First-principles data

Cs₂I₆Pd in Fm3̄m, holes
functional: r²SCAN with spin–orbit coupling
remark: The undoped crystal's own electrons and holes change the coefficient by 10 μV/K or more up to 10²⁰ per cm³ at 300 K, up to 10²⁰ at 600 K and up to 10²¹ at 900 K, and the second set's often at heavier doping and lower temperature too. Those values, of which some even have their sign reversed, hang on the gap, and on giving electrons and holes the same relaxation time. r2SCAN usually makes a gap too narrow. HSE06 gives these bands a gap of 0.40 eV
S at carrier concentration 1e+18 cm⁻³ and T = 300 K: -82 μV/K
S at carrier concentration 1e+19 cm⁻³ and T = 300 K: -36 μV/K
S at carrier concentration 1e+20 cm⁻³ and T = 300 K: 169 μV/K
S at carrier concentration 1e+21 cm⁻³ and T = 300 K: 96 μV/K

Rb2NaAs in P63/mmc, Ge substituting for As, 1 in 8
functional: DD-RSH-CAM
total spin magnetic moment of the cell: 3 μ_B

HfSb in Cmcm
functional: r2SCAN meta-GGA
ε2^inter(0.5 eV): 32
ε2^inter(0.75 eV): 26
ε2^inter(1 eV): 23
ε2^inter(1.25 eV): 23
ε2^inter(1.5 eV): 22
ε2^inter(2 eV): 20

Ba₃Nb₂O₉Zr in P3̄m1
functional: r2SCAN meta-GGA
remark: may be too low, without LO-TO splitting
phonon cutoff frequency: 726 cm-1

COS in R3m, at 2 GPa
functional: HSE06+D3
lowest zone-centre optic mode frequency (negative when imaginary): 127.6 cm-1

Li2Zr2Ir2SnGe in P-4m2
functional: r2SCAN meta-GGA
m* of holes parallel to the (001) plane: 0.88 mₑ
hole effective mass along [001]: 0.65 mₑ

ordered Sn₀.₅Ge₀.₅ in P6₃mc, ε_[0001] = -1%, uniaxial
functional: HSE06 hybrid DFT
N(E) within ~0.2 eV of EF: 0.011 states/eV per atom

AuS₆Y₃ in P1̄
functional: r2SCAN meta-GGA
stiffness coefficient c45: 0.0 GPa
stiffness coefficient c46: 7.5 GPa
stiffness coefficient c56: -1.2 GPa

CdAl4Sb4S in R3m
functional: HSE06 hybrid DFT
E_f: -0.40 eV atom⁻¹

RuPt in R-3m
functional: r2SCAN meta-GGA
Bader partial charge averaged over Ru sites: 0.17 e
Bader partial charge averaged over Pt sites: -0.17 e

AgKO in I4/mmm
functional: r2SCAN meta-GGA
conduction-band density-of-states effective mass: 0.96 mₑ
electron effective density of states (Nc) at 300 K: 2.4e+19 cm^-3
energy of the next conduction band above the lowest one: 0.84 eV
mh: 4.5 mₑ
m*_DOS,h: 5.2 mₑ
effective density of states in the valence band at 300 K: 3e+20 cm^-3

Pm3̄m FeNi₃ (110)/P2/c NiWO₄ (120)
functional: r²SCAN+rVV10
remark: this method failed a lab check: work of separation
ideal work of separation: 1.46 J m⁻²